DFT results

Crystal & Space group & Method & Result \\
\hline
orthorhombic Y4TiSi2O9F6 & Cmcm & r2SCAN+rVV10 & unit cell volume 1102 Å³; number of formula units Z 4 \\
tetragonal Hf4CoZn & P4/mmm & PBEsol & cell volume 108.0 Å³; number of formula units Z 1; volume per atom 18.00 Å³ \\
hexagonal NbCo & P63/mmc & PBEsol & unit cell volume 164.1 Å³; number of formula units Z 6; volume per atom 13.68 Å³ \\
trigonal In2Al4O9 & P-3c1 & r2SCAN & unit cell volume 294.9 Å³; number of formula units Z 2; volume per atom 9.830 Å³ \\
tetragonal NbRuPtCu & P4mm & PET-MAD-S 1.6 (machine-learned potential) & unit cell volume 58.99 Å³; number of formula units Z 1 \\
alpha-BiTaO4 & - & r2SCANh & unit cell volume (24 atoms) 330.5 Å³ \\
monoclinic Sc3Te2S & C2/m & r2SCAN+rVV10 & unit cell volume (Z = 4) 539.5 Å³ \\
orthorhombic ZnIn2Se4 & Aem2 & PBEsol & cell volume 737.5 Å³; number of atoms in the cell 28; volume per atom 26.34 Å³ \\
triclinic ZrWO5 & P-1 & r2SCAN+rVV10 & unit cell volume 851.2 Å³; number of formula units Z 10; volume per atom 12.16 Å³ \\
TmPt3 & Pm-3m & HSE06 & unit cell volume (4 atoms) 66.40 Å³ \\
triclinic Sr14(O2)15 & P-1 & r2SCAN & unit cell volume 645.5 Å³; number of atoms in the cell 44 \\
trigonal CdZnSSe & P3m1 & r2SCAN & cell volume V 192.4 Å³; number of formula units Z 2 \\
monoclinic La3MoS6 & P21/m & HSE06+D3 & conventional cell volume 433.0 Å³; number of atoms in the cell 20 \\
rhombohedral Sc4FeZnAlGa & R3m & PBEsol & unit cell volume (hexagonal axes) 415.5 Å³; number of formula units Z 3 \\
MoSSe & P-3m1 & rev-vdW-DF2 & unit cell volume (Z = 2) 114.8 Å³; volume per atom 19.13 Å³ \\
Fe2CoAl & P4/mmm & PBEsol & volume of the unit cell (Z = 1) 45.32 Å³ \\
Y2BiPuO8 & Cmmm & r2SCAN & unit cell volume (Z = 2) 361.2 Å³ \\
tetragonal PtCu3Al4 & P4/mmm & SOGGA & volume of the unit cell 106.3 Å³; number of formula units Z 1; volume per atom 13.28 Å³ \\
trigonal RbLiCdF6 & P312 & HSE03 & cell volume V (9 atoms) 156.4 Å³ \\
ZnCdSnO3 & P4mm & rev-vdW-DF2 & volume of the unit cell 192.1 Å³; number of atoms in the cell 12 \\
hexagonal Ta3AsSe3 & P63/m & r2SCAN & unit cell volume 299.7 Å³; number of formula units Z 2 \\
rhombohedral La2MgNi16 & R3m & r2SCAN & unit-cell volume (hexagonal axes) 739.9 Å³; number of atoms in the cell 57 \\
orthorhombic HfFe6Ga6 & Immm & r2SCAN & unit cell volume 359.8 Å³; number of atoms in the cell 26 \\
monoclinic LaSc3As4Te4 & Pm & HSE06 & unit-cell volume 285.1 Å³; number of formula units Z 1 \\